First-principles data

## NaLiThF6 [P42nm]
DFT (r2SCAN) results
energy separation between the two highest valence bands: 0.00 eV

## Ba3Ca2(PO4)3F [P63/m]
DFT (r2SCAN) results
energy separation between the two highest valence bands: 0.00 eV

## Na2[B(OH)4]Cl [P4/nmm]
DFT (r2SCAN) results
energy separation between the two highest valence bands: 0.16 eV

## Rb3NaBr4 [Cmmm]
r2SCAN+rVV10 results
energy separation between the two highest valence bands: 0.00 eV

## Rb2TaOF5 [I4mm, #107]
DFT (r2SCAN) results
energy separation between the two highest valence bands: 0.00 eV